r2SCAN meta-GGA predicts that tetragonal Al2 Sn1 Zn2 (space group #139) has a formation energy of 0.14 eV per atom.

r2SCAN meta-GGA gives TlInCr2O8·2H2O (space group C2/m) a theoretical spin-orbit-corrected direct band-gap energy of 2.51 eV.